DFT results

compound	symmetry	case	method	remark	formation energy E_f [eV]
Al2Cu3CoTi2	Pm	neutral antisite Ti on the Al sublattice (Ti(Al)) (5-fold site), vs. pure elements, 32 atoms/cell	DFT-HSE06	doubtful: it includes the strain energy of another functional's geometry	0.3